Calculated properties

| Compound | Symmetry | Theory | Remark | Result |
|---|---|---|---|---|
| PbCu2BeSe4 | C2, monoclinic | MACE-MPA-0 (machine-learned potential) | - | unit cell volume 366.4 Å³; number of atoms in the cell 16 |
| ScTlLi2Cl6 | R-3, rhombohedral | r²SCAN+rVV10 | - | unit cell volume (hexagonal axes, 30 atoms) 780.0 Å³ |
| Cd2Rb3F7 | I4/mmm, tetragonal | DFT-r2SCAN | - | unit cell volume (24 atoms) 441.8 Å³ |
| SiGe | P-3m1, trigonal | DFT-PBEsol | - | unit cell volume 85.05 Å³; number of formula units Z 2 |
| Sn2AgCu2 | P-3m1, trigonal | r²SCAN+D3(BJ) | - | unit cell volume 91.47 Å³; number of atoms in the cell 5 |
| InAl3N4 | P-43m, cubic | DFT-PBEsol | - | unit cell volume 92.67 Å³; number of atoms in the cell 8 |
| BeTe | F-43m | GFN1-xTB (tight binding) | - | unit cell volume 171.3 Å³; number of formula units Z 4 |
| iron diboride | Pnma, orthorhombic | DFT-r2SCAN | - | unit cell volume (12 atoms) 84.84 Å³; volume per atom 7.070 Å³ |
| Ru4Co5 | I4/mmm | DFT-r2SCAN | - | unit cell volume (Z = 2) 222.5 Å³ |
| Rh6YSi3B | P-6m2, hexagonal | DFT-PBEsol | - | unit cell volume (11 atoms) 149.2 Å³ |
| titania | P3_221, trigonal | rigid-ion Morse (force field) | - | unit cell volume 172.7 Å³; number of formula units Z 3 |
| MnCa2N3 | C2/c, monoclinic | DFT-PBE | - | unit cell volume (24 atoms) 453.4 Å³ |
| GaCu2AuS4 | C2, monoclinic | PET-OMAD-S (machine-learned potential) | - | unit cell volume (16 atoms) 297.7 Å³ |
| NiFeAs | P-62m, hexagonal | MACE-MPA-0 (machine-learned potential) | not the ground state | unit cell volume (9 atoms) 116.0 Å³ |
| MgLi6F8 | Fm-3m, cubic | PET-MAD-S 1.6 (machine-learned potential) | - | unit cell volume (60 atoms) 537.5 Å³ |
| ScTiO | P4/nmm | DFT-r2SCAN | - | unit cell volume 80.04 Å³; number of formula units Z 2; volume per atom 13.34 Å³ |
| AlPdTe4 | P-1, triclinic | SG4 | - | unit cell volume (Z = 1) 147.6 Å³; volume per atom 24.60 Å³ |
| Mg2Ca6C | Fm-3m, cubic | DFT-PBEsol | - | unit cell volume 1122 Å³; number of formula units Z 4 |
| CaF2-type Ga2Pt | - | DFT-r2SCAN | - | unit cell volume (Z = 4) 209.0 Å³ |
| altaite (lead(II) telluride) | - | r²SCAN+rVV10 | - | unit cell volume (Z = 4) 273.4 Å³ |
| Al2Ga2N3As | Cmm2, orthorhombic | DFT-r2SCAN | - | unit cell volume (Z = 2) 214.2 Å³ |
| K5H3F2 | C2/m, monoclinic | DFT-PBEsol | - | unit cell volume (20 atoms) 402.2 Å³ |
| Hg8AlSbSi2Te16 | P-4 | r²SCAN+rVV10 | - | unit cell volume (28 atoms) 917.3 Å³ |
| GaPt2CdBa | I-4m2, tetragonal | r²SCAN+D3(BJ)-ATM | - | unit cell volume 223.4 Å³; number of atoms in the cell 10 |